Computed values

Q: What does r2SCAN+U give for Co2O(PO4) [I41/amd]?
A: The mean spin-splitting energy over the uppermost 1 eV of the occupied bands is 0.049 eV, the mean spin splitting ⟨ΔEs⟩ of the empty bands (lowest 1 eV) is 0.079 eV, the maximum spin polarisation of the current is 30 % and the altermagnetic stabilisation energy, min E_other − min EAM is 14 meV per magnetic atom.